cubic Ti4Ni2O (Fd-3m, #227)
functional: DFT (r2SCAN)
unscreened plasma energy of the conduction electrons: 1.80 eV
position of the lowest plasmon resonance: 14.70 eV
total solar absorptance of an opaque surface: 46 %
visible light transmittance of a 10 nm film: 21 %
average interband contribution to Im(ε) in the 800–2500 nm range: 35

amorphous Sn55In39W6 oxide
functional: r²SCAN+rVV10
remark: a learned potential made the glass
mass density: 6.63 g cm⁻³

monoclinic Pd2GeO6 (C2/m, #12), two-dimensional crystal, 2 layers
functional: r²SCAN+D3(BJ)
cleaving energy: 0.42 J/m2

orthorhombic AlOF (Pmmn, #59)
functional: r²SCAN+rVV10 shifted to the HSE06 gap
n (E ∥ a, λ = 589 nm): 1.55
nb(589 nm): 1.54
n (E ∥ c, λ = 589 nm): 1.52

monoclinic CuCdAlTe3 (Cm, #8), Hg substituting for Cu, 1 in 6
functional: DFT (r2SCAN)
lattice constant a: 14.59 angstrom
cell parameter along the b axis: 4.466 angstrom
c-axis lattice parameter: 6.240 angstrom
average of the 4 shortest interatomic distances from the doping site: 2.853 angstrom
volume change per atom: 2.561 %

tetragonal Li4BaN2 (I41/amd, #141)
functional: DFT (r2SCAN)
shortest Li–N bond length: 1.92 angstrom
shortest Ba–N bond length: 2.78 angstrom

tetragonal Pb2MnO4 (P-421c, #114)
functional: B3LYP
spin magnetic moment of Mn: 2.57 Bohr magnetons

rhombohedral Pb3Sn2S4Se (R3m, #160)
functional: DFT (PBEsol)
enthalpy of formation: -0.52 eV atom⁻¹

tetragonal TbCo2Ge2 (I4/mmm, #139)
functional: DFT (r2SCAN)
5d-projected electron count per Tb site in the occupied bands: 2.2
occupied Tb 5d band center relative to the Fermi level: -2.83 eV
3d-projected electron count per Co site in the occupied bands: 7.9
occupied Co 3d band center relative to the Fermi level: -1.92 eV
4s-projected electron count per Ge site in the occupied bands: 1.4
occupied Ge 4s band center relative to the Fermi level: -9.42 eV

tetragonal Pt3Cu4Au (I4/mmm, #139)
functional: DFT (r2SCAN)
CIE 1976 lightness: 81
CIE a*: 2
colour coordinate b*: 1
chroma C*: 2

tetragonal rutile SnO2, complex of Zn substituting for Sn and a vacancy on the O sublattice
functional: DFT (r2SCAN)
pair binding energy for Zn_Sn′ + V_O^{••} → (Zn_Sn-V_O)^{•} (> 0 is attractive): 1.87 eV
pair binding energy for Zn_Sn′′ + V_O^{••} → (Zn_Sn-V_O)^{×} (> 0 is attractive): 2.61 eV

URh2Si2 (I4/mmm), +3.6% biaxial strain in the (110) plane, other dimensions held
functional: SevenNet-l3i5 (machine-learned potential)
strain energy Es: 42.69 meV atom⁻¹
mean biaxial stress (tension positive): 10.38 GPa

triclinic Cu2IBr4 (P1, #1)
functional: r²SCAN+rVV10
magnetisation μ0M: 0.058 T
spin polarization P at the Fermi energy: -99 %

hexagonal Y4InN2S (P-6m2, #187)
functional: DFT (r2SCAN)
CIE 1976 lightness: 68
CIE a*: -4
colour coordinate b*: 1
chroma C*: 4

BaSc2P2 (I4/mmm)
functional: r²SCAN+rVV10
EFG tensor eigenvalue Vzz for Ba: -4.71 ×10²¹ V/m²
ηQ(Ba): 0.00
Ba quadrupolar coupling magnitude: 26.9 MHz
highest-frequency Ba NQR line: 13.4 MHz
EFG tensor eigenvalue Vzz for Sc: 1.86 ×10²¹ V/m²
ηQ(Sc): 0.00

monoclinic Fe(BF4)2 (C2/m, #12)
functional: r²SCAN+U+rVV10
max. phonon frequency: 1339 1/cm
highest zone-centre LO frequency: 1338 1/cm